compound, space group, case, theory, energy of hydrogen adsorption with the revised Perdew–Burke–Ernzerhof (RPBE) functional [eV], *CO adsorption energy ΔE from RPBE [eV], ΔE(*H) − ΔE(*CO) (GGA-RPBE) [eV]
zirconium nickel germanide (Zr₂NiGe₂), C2/m, (201̄) facet, RPBE, -0.152, -1.48, 1.33